DFT results

compound, space group, method, remark, magnetic moment [μB per formula unit]
BaAl2Si2, P-3m1, r2SCAN, -, 0.00
MnPd7, Fm-3m, TPSS, not the ground state, 5.88
TlF, Pbcm, r²SCAN+rVV10, -, 0.00
LiAlO2, P63mc, r2SCAN, -, 0.00
PbSb2O6-type MnSb2O6, -, HSEsol, other calculations of this phase find no net moment, 5.00
KCdGeAs2, P-1, r²SCAN+rVV10, -, 0.00
CsNa2Th4Mg6P6N4F, I4/mmm, r²SCAN+rVV10, -, 0.00
Sc3Hf3NiGa2, P-62m, PBE, -, 0.00
MnBr2, P-31m, r2SCAN, -, 1.67
U2Rh2In, P4/mbm, LDA, other calculations of this phase find no net moment, 2.03
PbSiO3, R-3, r²SCAN+rVV10, -, 0.00
CrFeB, C2/m, r2SCAN, -, 0.00
SrAg2GeSe4, I222, HSE06, -, 0.00
Mn2Li3Au3, Pmmm, r²SCAN+SOC, not the ground state, 8.43
FeNi2Al3, P-3m1, r2SCAN, -, 0.00
TlFeO2, P21, r²SCAN+rVV10, -, 0.00
Mn3FeCoGe3, P6322, r2SCAN, another spin order may be lower, 12.84
NaMnFeF7, C2/c, r²SCAN+U, -, 0.00
RuO2F, C2/c, HSE06, -, 0.00
K2NpF8, I4/mmm, r²SCAN+U, -, 1.00
NaMn2TlAs2, P4/nmm, r2SCAN, -, 0.00
iron pyrite (FeS2), -, vdW-DF3-opt2, -, 0.00
Ni3Ga, Pm-3m, WC, -, 0.52
BiTa6O10(AsO4)5, P1, r²SCAN+rVV10, -, 0.00
NaBaH3, Pm-3m, r2SCAN, -, 0.00
CuZnZrTe3, C2/m, r2SCAN, -, 0.00
AgCu2TaSe4, P-42m, r2SCAN, -, 0.00
Ba2Zn(PO4)2, C2/m, r2SCAN, -, 0.00
Ti4Cu2Au3C3, P63/mmc, r2SCAN, -, 0.00
PbGeO4, I41/a, r2SCAN, -, 0.00
Ru2TaSn, Fm-3m, PBE, -, 0.5
PbV2P4O14, P-1, PBE, -, 4.00